Calculated properties

monoclinic Mg2Cd3S5 [C2/m]
functional: r²SCAN+rVV10
formation energy: -1.11 eV/atom

tetragonal Co2Pd [I4/mmm], substitutional copper on the palladium site, 20% Cu
functional: PBEsol
density of states within about 0.4 eV of the Fermi level: 0.993 states/eV per atom
spin polarisation near the Fermi level: -59.62 %
net spin moment of the cell: 17.9 μB
largest spin moment on one atom: 1.690 μB

tetragonal VP (vanadium phosphide) [I4_1md]
functional: HSE06
remark: without LO-TO splitting
highest zone-center phonon frequency: 427 cm-1

Rb2P3(111) (Fmmm) grown on CuGaSe2(101) (I-42d)
functional: r²SCAN+rVV10 with HSE06 band edges
valence offset (film less substrate): 1.43 eV
conduction offset (film less substrate): 1.42 eV

fcc potassium
functional: r²SCAN
states at the Fermi level: 0.73 per eV per atom

hexagonal Sc4C2SbSe [P-6m2]
functional: r²SCAN
states at Fermi level with spin-orbit coupling: 0.18 per eV per atom

orthorhombic BaAm2S4 [Pnma]
functional: r²SCAN+rVV10
net magnetic moment: 1.71 μB/atom

tetragonal MgCdZn2Se4(110) surface [I-42m], outermost layer MgCdSe2, subsurface Zn2Se2, from the bulk band edges
functional: HSE06
surface ionization energy: 6.28 eV

hexagonal CaMgSbH [P-6m2]
functional: HSE06
volume: 20.7 Å³/atom

cubic SrIn2O4 (strontium indate) [Fd-3m]
functional: r²SCAN
highest phonon frequency: 599 cm-1
mean phonon frequency: 295 cm-1
Debye temperature of the mean phonon frequency: 567 K
widest phonon gap: 11 cm-1
zero point energy: 54.9 meV/atom
isochoric specific heat at 298 K: 0.378 J/(g K)

Sr2ScZrO6 [C2/m]
functional: r²SCAN
remark: has imaginary modes; without LO-TO splitting
highest zone-center phonon frequency: 750 cm-1

orthorhombic Sr2BiAlSe5 [Cmc2_1], at 600 K
functional: r²SCAN+rVV10
frequency below which heat is carried (50%): 34 cm-1
frequency below which heat is carried (90%): 131 cm-1

NbNiSb [Pnma]
functional: r²SCAN
resistivity times mean free path along worst axis: 86.4 ×10⁻¹⁶ Ω m²

MgAl2Se4(0001) (R-3m) grown on LaAlO3(0001) (R-3c)
functional: r²SCAN+rVV10 with HSE06 band edges
valence offset (film less substrate): 1.52 eV
conduction offset (film less substrate): -1.77 eV

AuAs2 [Pa-3]
functional: r²SCAN
states at Fermi level with spin-orbit coupling: 0.46 per eV per atom

orthorhombic ScFeIr [Imma]
functional: r²SCAN
remark: metallic, and in good metals electrons carry most of the heat
bulk over shear modulus: 2.20
longitudinal sound speed: 5.15 km/s
transverse sound speed: 2.74 km/s
mean sound speed: 3.06 km/s
Debye temperature: 364 K
minimum lattice thermal conductivity: 0.95 W/(m K)

monoclinic Na3GdI2Br4 [C2]
functional: r²SCAN
bulk modulus: 12 GPa

orthorhombic PuPt [Cmcm]
functional: PBEsol+SOC
net magnetic moment: 2.41 μB/atom
experimental value: saturation moment per atom = 0.1 μB (CrB type, approximate, magnetization)

Ba3PdO [C2/c]
functional: r²SCAN+rVV10
formation energy: -1.29 eV/atom

tetragonal CuAlCl4 (cuprous aluminum tetrachloride) [P-42c], substitutional magnesium on the aluminum site
functional: r²SCAN with HSE06 band edges
remark: further charges may be stable
zero phonon line (electron capture at charge 0): 3.05 eV
relaxation energy (electron capture at charge 0): 0.37 eV
mean phonon energy (electron capture at charge 0): 43 meV
lower bound on the Huang Rhys factor (electron capture at charge 0): 8.6
classical barrier to nonradiative capture (electron capture at charge 0): 4.85 eV
emission peak if radiative (electron capture at charge 0): 2.68 eV

CuInTe2(110) (I-42d) grown on AgAlTe2(110) (I-42d), fit 3
functional: HSE06
remark: this method missed its lab check
valence offset (film less substrate): 0.48 eV
conduction offset (film less substrate): -0.65 eV

Sr2Pd3Sn4 [Fmmm]
functional: r²SCAN
interband ε2 (3 eV): 8.9
interband ε2 (5 eV): 5.5

Cd3CaO4 [Cmmm]
functional: HSE06
calculated smallest direct gap: 1.557 eV

tetragonal CaCuAgSn2 [I-4m2]
functional: r²SCAN
nearest neighbours (Ag–Sn): 2.68 Å
nearest neighbours (Cu–Sn): 2.68 Å
nearest neighbours (Ca–Sn): 3.46 Å

orthorhombic La2Cu2Ga [Immm]
functional: PBEsol
resistivity at 300 K of a square wire 8 nm wide: 90.5 μΩ cm

tetragonal Ti2TaSb [P4/mmm]
functional: r²SCAN
elastic constant (C11): 219 GPa
elastic constant (C12): 114 GPa
elastic constant (C13): 85.8 GPa
elastic constant (C33): 292 GPa
elastic constant (C44): 85.3 GPa
elastic constant (C66): 87.6 GPa

monoclinic PtRuO4 [P2_1/c]
functional: r²SCAN
gap slope with pressure: 14.6 meV/GPa
calculated gap slope with log volume: -3.74 eV
calculated least direct gap slope with log volume: -3.61 eV
log moment slope with log volume: 0.99
hydrostatic bulk modulus: 255 GPa

MgZn3O4 [Pmn21]
functional: r²SCAN
percent change of axes for 1 percent of volume (a): 0.33
percent change of axes for 1 percent of volume (b): 0.32
percent change of axes for 1 percent of volume (c): 0.36

Rb2TiIBr5 [I4mm]
functional: r²SCAN+rVV10
calculated least direct gap with spin-orbit coupling: 1.11 eV

orthorhombic VSe2 (vanadium diselenide) [Cmce]
functional: r²SCAN+rVV10
calculated band gap: 0.35 eV

orthorhombic MnSeI [Pmmn]
functional: r²SCAN+rVV10
site moments (Mn): 3.96 μB
site moments (Se): -0.14 μB
site moments (I): -0.03 μB

monoclinic C11H12N6O3 [Cc]
functional: r²SCAN+rVV10
mean Bader basin volume (C): 9.6 Å³
mean Bader basin volume (H): 4.9 Å³
mean Bader basin volume (O): 16.0 Å³
mean Bader basin volume (N): 12.7 Å³